According to r²SCAN+U, Fe4 Ni1 O8 Zn1 (R3m, #160) has an O c-axis RMS displacement at 298 K of 0.071 Å and an rms vibrational amplitude of oxygen in a direction perpendicular to c at 298 K of 0.071 Å.